First-principles data

[r2SCAN meta-GGA] tetragonal U₂NBiSe₂ (space group P-4m2): volume of the unit cell = 136.9 Å³, number of formula units Z = 1